Computed values

compound	symmetry	theory	result	experiment
Ti4P3	I-43d	r²SCAN	energy above the hull (EAH) 39 meV atom⁻¹; cohesive energy Ec 5.37 eV per atom; density of states at the Fermi level 0.62 per eV per atom; bare electronic specific heat coefficient γ 10.22 mJ/(mol K²); ρ 4.64 g/cc	density = 4.615 g/cm³ (X-ray)
AgCu3Ni4O12	Im-3, #204	r2SCAN+U	energy above the hull (EAH) 134 meV atom⁻¹; density of states at the Fermi level 0.64 per eV per atom; bare electronic specific heat coefficient γ 30.0 mJ/(mol K²); ρ 6.49 g/cc	-
YScMg2Au4	R-3m	r²SCAN	energy above the hull (EAH) 6 meV atom⁻¹; cohesive energy Ec 3.95 eV per atom; density of states at the Fermi level 0.46 per eV per atom; bare electronic specific heat coefficient γ 8.64 mJ/(mol K²); ρ 10.35 g/cc; spin-orbit-corrected formation energy per atom -0.817 eV per atom	-
Rb4DyU3S8	R-3m	r2SCAN+rVV10	energy above the hull (EAH) 0.0 meV atom⁻¹; density of states at the Fermi level 0.08 per eV per atom; bare electronic specific heat coefficient γ 3.0 mJ/(mol K²); ρ 5.47 g/cc; net non-4f magnetic moment 9 μB per formula unit	-
Y3CrGa3Ge2	P-62m, #189	r²SCAN	energy above the hull (EAH) 43 meV atom⁻¹; cohesive energy Ec 4.25 eV per atom; density of states at the Fermi level 0.21 per eV per atom; bare electronic specific heat coefficient γ 4.50 mJ/(mol K²); ρ 6.23 g/cc	-
La4SnPS2	P2/m, #10	r2SCAN+rVV10	energy above the hull (EAH) 75 meV atom⁻¹; cohesive energy Ec 5.64 eV per atom; density of states at the Fermi level 0.35 per eV per atom; bare electronic specific heat coefficient γ 6.72 mJ/(mol K²); ρ 5.61 g/cc; spin-orbit-corrected formation energy per atom -1.885 eV per atom	-
TaNb12Rh3	Pmmm, #47	r²SCAN	energy above the hull (EAH) 16 meV atom⁻¹; cohesive energy Ec 6.57 eV per atom; density of states at the Fermi level 0.86 per eV per atom; bare electronic specific heat coefficient γ 32.5 mJ/(mol K²); ρ 9.58 g/cc; spin-orbit-corrected formation energy per atom -0.235 eV per atom	-
EuNiGeH2	P63/mmc, #194	r²SCAN	energy above the hull (EAH) 9 meV atom⁻¹; cohesive energy Ec 3.63 eV per atom; density of states at the Fermi level 0.59 per eV per atom; bare electronic specific heat coefficient γ 6.90 mJ/(mol K²); ρ 7.47 g/cc	-
Li9SrCd3	C2/m, #12	r²SCAN	energy above the hull (EAH) 11 meV atom⁻¹; cohesive energy Ec 1.63 eV per atom; density of states at the Fermi level 0.38 per eV per atom; bare electronic specific heat coefficient γ 11.7 mJ/(mol K²); ρ 2.81 g/cc	-
V2CrRh9	P4/mmm, #123	r²SCAN	energy above the hull (EAH) 14 meV atom⁻¹; cohesive energy Ec 5.47 eV per atom; density of states at the Fermi level 0.80 per eV per atom; bare electronic specific heat coefficient γ 22.4 mJ/(mol K²); ρ 11.09 g/cc	-
Ba4Te2I3	P-3m1, #164	r2SCAN+rVV10	energy above the hull (EAH) 50 meV atom⁻¹; cohesive energy Ec 3.99 eV per atom; density of states at the Fermi level 0.21 per eV per atom; bare electronic specific heat coefficient γ 4.41 mJ/(mol K²); ρ 4.84 g/cc; spin-orbit-corrected formation energy per atom -1.948 eV per atom	-
Zn3In5	Cmmm	r²SCAN	energy above the hull (EAH) 130 meV atom⁻¹; cohesive energy Ec 1.93 eV per atom; density of states at the Fermi level 0.37 per eV per atom; bare electronic specific heat coefficient γ 6.88 mJ/(mol K²); ρ 7.29 g/cc	-
Cs2Pa3OsO12	R-3m	r²SCAN	energy above the hull (EAH) 50 meV atom⁻¹; cohesive energy Ec 6.32 eV per atom; density of states at the Fermi level 0.14 per eV per atom; bare electronic specific heat coefficient γ 5.8 mJ/(mol K²); ρ 6.41 g/cc; spin-orbit-corrected formation energy per atom -2.857 eV per atom	-
Y3PtAl3Sn2	P-62m, #189	r²SCAN	energy above the hull (EAH) 48 meV atom⁻¹; cohesive energy Ec 4.80 eV per atom; density of states at the Fermi level 0.44 per eV per atom; bare electronic specific heat coefficient γ 9.36 mJ/(mol K²); ρ 6.57 g/cc; spin-orbit-corrected formation energy per atom -0.867 eV per atom	-
MgZr4Rh	P4/mmm, #123	r²SCAN	energy above the hull (EAH) 12 meV atom⁻¹; cohesive energy Ec 5.28 eV per atom; density of states at the Fermi level 0.70 per eV per atom; bare electronic specific heat coefficient γ 9.96 mJ/(mol K²); ρ 6.40 g/cc	-
ScMnAu4	P4/mmm, #123	r²SCAN	energy above the hull (EAH) 18 meV atom⁻¹; cohesive energy Ec 4.06 eV per atom; density of states at the Fermi level 0.35 per eV per atom; bare electronic specific heat coefficient γ 4.98 mJ/(mol K²); ρ 13.94 g/cc; spin-orbit-corrected formation energy per atom -0.584 eV per atom	-
Ir3Ga2S2	R-3m, #166	r²SCAN	energy above the hull (EAH) 150 meV atom⁻¹; cohesive energy Ec 5.05 eV per atom; density of states at the Fermi level 0.50 per eV per atom; bare electronic specific heat coefficient γ 8.33 mJ/(mol K²); ρ 11.47 g/cc; spin-orbit-corrected formation energy per atom -0.323 eV per atom	-
Co5Pt4	I4/mmm	r²SCAN	energy above the hull (EAH) 22 meV atom⁻¹; cohesive energy Ec 5.26 eV per atom; density of states at the Fermi level 0.78 per eV per atom; bare electronic specific heat coefficient γ 16.47 mJ/(mol K²); ρ 15.23 g/cc; spin-orbit-corrected formation energy per atom -0.100 eV per atom	-
TiV4Mn5	P4/mmm, #123	r²SCAN	energy above the hull (EAH) 0.0 meV atom⁻¹; cohesive energy Ec 4.16 eV per atom; density of states at the Fermi level 0.47 per eV per atom; bare electronic specific heat coefficient γ 11.0 mJ/(mol K²); ρ 6.64 g/cc	-
Cs2NiMnS4	Fddd, #70	r2SCAN+rVV10	energy above the hull (EAH) 44 meV atom⁻¹; cohesive energy Ec 3.80 eV per atom; density of states at the Fermi level 0.34 per eV per atom; bare electronic specific heat coefficient γ 6.40 mJ/(mol K²); ρ 3.75 g/cc	-
Sc6Rh2Ga	Immm, #71	r²SCAN	energy above the hull (EAH) 36 meV atom⁻¹; cohesive energy Ec 4.86 eV per atom; density of states at the Fermi level 0.93 per eV per atom; bare electronic specific heat coefficient γ 19.71 mJ/(mol K²); ρ 4.92 g/cc	-
Pd2AsO4	P-1, #2	r²SCAN	energy above the hull (EAH) 135 meV atom⁻¹; cohesive energy Ec 3.94 eV per atom; density of states at the Fermi level 0.28 per eV per atom; bare electronic specific heat coefficient γ 4.69 mJ/(mol K²); ρ 6.39 g/cc	-
SrZrP2	R-3m, #166	r²SCAN	energy above the hull (EAH) 0.0 meV atom⁻¹; cohesive energy Ec 5.00 eV per atom; density of states at the Fermi level 0.10 per eV per atom; bare electronic specific heat coefficient γ 0.92 mJ/(mol K²); ρ 4.32 g/cc	-
BaCaGa3	Cmcm, #63	r2SCAN+rVV10	energy above the hull (EAH) 50 meV atom⁻¹; cohesive energy Ec 3.22 eV per atom; density of states at the Fermi level 0.59 per eV per atom; bare electronic specific heat coefficient γ 6.95 mJ/(mol K²); ρ 4.64 g/cc	-
MnNi3Ge2	P63/mmc, #194	r²SCAN	energy above the hull (EAH) 29 meV atom⁻¹; cohesive energy Ec 4.43 eV per atom; density of states at the Fermi level 0.56 per eV per atom; bare electronic specific heat coefficient γ 7.98 mJ/(mol K²); ρ 8.41 g/cc	-
CaAg5Ga2	Immm, #71	r²SCAN	energy above the hull (EAH) 82 meV atom⁻¹; cohesive energy Ec 2.91 eV per atom; density of states at the Fermi level 0.36 per eV per atom; bare electronic specific heat coefficient γ 6.88 mJ/(mol K²); ρ 7.64 g/cc	-
LaYSb	P4/nmm, #129	r2SCAN+rVV10	energy above the hull (EAH) 4 meV atom⁻¹; cohesive energy Ec 4.83 eV per atom; density of states at the Fermi level 0.74 per eV per atom; bare electronic specific heat coefficient γ 5.25 mJ/(mol K²); ρ 6.23 g/cc; spin-orbit-corrected formation energy per atom -1.040 eV per atom	-
YMo6Te8	R-3, #148	r2SCAN+rVV10	energy above the hull (EAH) 45 meV atom⁻¹; cohesive energy Ec 4.48 eV per atom; density of states at the Fermi level 0.55 per eV per atom; bare electronic specific heat coefficient γ 19.5 mJ/(mol K²); ρ 7.64 g/cc; spin-orbit-corrected formation energy per atom -0.450 eV per atom	-
Ag2Ga	P-62m, #189	r²SCAN	energy above the hull (EAH) 1 meV atom⁻¹; cohesive energy Ec 2.87 eV per atom; density of states at the Fermi level 0.31 per eV per atom; bare electronic specific heat coefficient γ 2.19 mJ/(mol K²); ρ 9.42 g/cc	-
Pd8AgSe2	Cm	r²SCAN	energy above the hull (EAH) 51 meV atom⁻¹; cohesive energy Ec 3.82 eV per atom; density of states at the Fermi level 0.53 per eV per atom; bare electronic specific heat coefficient γ 13.6 mJ/(mol K²); ρ 10.48 g/cc	-
ScZr4In5	P4/mmm, #123	r²SCAN	energy above the hull (EAH) 0.0 meV atom⁻¹; cohesive energy Ec 4.34 eV per atom; density of states at the Fermi level 0.58 per eV per atom; bare electronic specific heat coefficient γ 13.6 mJ/(mol K²); ρ 7.42 g/cc	-
Sr3Pd4Zn4	Immm	r²SCAN	energy above the hull (EAH) 25 meV atom⁻¹; cohesive energy Ec 3.08 eV per atom; density of states at the Fermi level 0.38 per eV per atom; bare electronic specific heat coefficient γ 9.8 mJ/(mol K²); ρ 6.48 g/cc	-